Nb1 Pt2 (Immm) / HISS / mean density of states in a window of roughly ±0.2 eV centred on E_F: 0.379 states/eV per atom / mean Fermi velocity ⟨v_F⟩: 8.526 10⁵ m/s
Cu3 Mo4 (Fmmm) / HISS (remark: doubtful: it relaxed to a cell whose proportions differ from the given one's by over 8%) / mean density of states in a window of roughly ±0.2 eV centred on E_F: 0.554 states/eV per atom
Hf1 N2 Ti2 (Immm), at p = 7.5 GPa / HSE06 / mean density of states in a window of roughly ±0.2 eV centred on E_F: 0.284 states/eV per atom
ordered HgS0.4Se0.2Te0.4 (C2/m), with the lattice vectors of Sn5S2SeTe2 / EV93 / mean density of states in a window of roughly ±0.2 eV centred on E_F: 0.295 states/eV per atom
α-ditantalum carbide (P-3m1), (11-20) biaxial strain, ε_∥ = +1.6%, ε_⊥ = 0 / PBEsol / mean density of states in a window of roughly ±0.2 eV centred on E_F: 0.245 states/eV per atom / E(ε) − E(0): 13.78 meV/atom / mean in-plane stress (negative in compression): 9.676 GPa
L12 VPt3, at p = 6 GPa / PBEsol+SOC / mean density of states in a window of roughly ±0.2 eV centred on E_F: 1.027 states/eV per atom / maximum atom-resolved spin moment: 1.353 μB / highest atom-resolved orbital moment m_L in absolute value: 0.030 μB [measured: VPt3 (phase not stated) at ambient pressure: ordered moment = 1 μB (for V, 1.7 K, atomically ordered)]
Mo1 Pd1 Pt1 (Cmmm) / r2SCAN / mean density of states in a window of roughly ±0.2 eV centred on E_F: 0.750 states/eV per atom / Hill-averaged shear modulus G_H: 107.6 GPa / polycrystalline Young's modulus (Hill): 281.3 GPa / Poisson's ratio (Hill): 0.307 / longitudinal sound velocity v_l (polycrystalline): 5.148 km/s / transverse elastic wave velocity in the polycrystal: 2.715 km/s
Ag6 Ir1 (I4/mmm) / PBEsol / mean density of states in a window of roughly ±0.2 eV centred on E_F: 0.594 states/eV per atom
Ni7 Pt1 (P-6m2), (0001) biaxial strain, ε_∥ = +2.4%, ε_⊥ = 0 / HSE06 (remark: doubtful: the cells may be in different spin or electronic states, so their differences needn't come from the stated change) / mean density of states in a window of roughly ±0.2 eV centred on E_F: 0.288 states/eV per atom / spin polarization near the Fermi level: -27.11 % / maximum atom-resolved spin moment: 0.970 μB
TaPtCoAl (P4mm) / HSE06 / mean density of states in a window of roughly ±0.2 eV centred on E_F: 0.223 states/eV per atom / mean Fermi velocity ⟨v_F⟩: 6.391 10⁵ m/s
Ag5Cu (P4/mmm) / HSE06 / mean density of states in a window of roughly ±0.2 eV centred on E_F: 0.224 states/eV per atom
Al1 Co1 Pt1 Zr1 (F-43m) / r2SCAN / mean density of states in a window of roughly ±0.2 eV centred on E_F: 0.210 states/eV per atom / mean Fermi velocity ⟨v_F⟩: 4.194 10⁵ m/s / spin polarization near the Fermi level: 62.09 % / maximum atom-resolved spin moment: 1.734 μB
PdCuMg2 (P4/mmm) / rev-vdW-DF2 (remark: doubtful) / mean density of states in a window of roughly ±0.2 eV centred on E_F: 0.307 states/eV per atom / mean Fermi velocity ⟨v_F⟩: 9.335 10⁵ m/s
Ni2InBi3 (Amm2) / r2SCAN / mean density of states in a window of roughly ±0.2 eV centred on E_F: 0.573 states/eV per atom
Mg2Pt4B (Cmmm), -2% biaxial strain in the (001) plane / PBEsol / mean density of states in a window of roughly ±0.2 eV centred on E_F: 0.297 states/eV per atom / E(ε) − E(0): 14.65 meV/atom / mean in-plane stress (negative in compression): -8.289 GPa
Nb1 Ru3 Ta1 W1 (Pm) / SG4 / mean density of states in a window of roughly ±0.2 eV centred on E_F: 0.479 states/eV per atom
Al3 Cu2(11-20) surface (P-3m1), 6.1 Å slab / HSE06 (remark: doubtful) / mean density of states in a window of roughly ±0.2 eV centred on E_F: 0.199 states/eV per atom
Sc3Ni2Ag (P4/mmm) / OFR2 / mean density of states in a window of roughly ±0.2 eV centred on E_F: 0.713 states/eV per atom
Co2 Sn1 Zr2 (Cmmm) / SOGGA / mean density of states in a window of roughly ±0.2 eV centred on E_F: 0.940 states/eV per atom
Ag2 Al3 Ni1 (P3m1), with the lattice vectors of NiAg2In3 / optPBE-vdW / mean density of states in a window of roughly ±0.2 eV centred on E_F: 0.445 states/eV per atom
Nb1 W8 (I4/mmm) / rev-vdW-DF2 / mean density of states in a window of roughly ±0.2 eV centred on E_F: 0.431 states/eV per atom
Ag1 Ba2 Ca1 Sr1 (P4/mmm) / optB86b-vdW / mean density of states in a window of roughly ±0.2 eV centred on E_F: 0.967 states/eV per atom
Ge1 N1 Sc1 Ti1 (P-3m1) / TPSS / mean density of states in a window of roughly ±0.2 eV centred on E_F: 0.526 states/eV per atom
HfMnAuRh (F-43m) / PBEsol+SOC / mean density of states in a window of roughly ±0.2 eV centred on E_F: 0.730 states/eV per atom / maximum atom-resolved spin moment: 3.838 μB / highest atom-resolved orbital moment m_L in absolute value: 0.027 μB